* tetragonal Nb2Pd2In [#127]: r2SCAN conventional cell volume (Z = 2) 176.8 Å³
* tetragonal TiNbC2 [#123]: PBEsol conventional cell volume (4 atoms) 42.00 Å³
* orthorhombic Ti2SnGeO8 [#71]: MACE-MPA-0 (machine-learned potential) conventional cell volume 262.4 Å³, number of atoms in the cell 24, volume per atom 10.93 Å³
* orthorhombic Zr3Cu4Ga4 [#71]: r2SCAN conventional cell volume 347.2 Å³, number of formula units Z 2
* trigonal CsNpVCl6 [#149]: r2SCAN+U conventional cell volume (Z = 1) 316.8 Å³
* tetragonal CaMgAg5 [#119]: r2SCAN+D3(BJ)-ATM+SOC conventional cell volume (14 atoms) 272.2 Å³
* Sc3Ru2Ga [P4/mmm]: PET-MAD-S 1.6 (machine-learned potential) conventional cell volume (6 atoms) 102.4 Å³, volume per atom 17.06 Å³
* tetragonal Cs2Rb2OBr2 [#139]: r2SCAN conventional cell volume (14 atoms) 546.9 Å³, volume per atom 39.06 Å³
* CsAgF3 perovskite [I4/mcm]: SCAN conventional cell volume (20 atoms) 346.0 Å³
* tetragonal Cs2TlAlCl6 [#123]: PET-OMAD-S (machine-learned potential) conventional cell volume (Z = 1) 306.0 Å³
* tetragonal BaS3 [#113]: r2SCAN conventional cell volume 201.5 Å³, number of atoms in the cell 8
* trigonal HfNbMo2N4 [#156]: r2SCAN conventional cell volume (8 atoms) 84.47 Å³